{"compound": "Ag2SnTe2Se", "space_group": "Cmc21, No. 36", "system": "gap: G0W0, wavelength: 248, thickness: 500", "method": "G0W0 from r2SCAN", "calculated target G0W0 bandgap for the scissors-shifted spectrum [eV]": 0.37}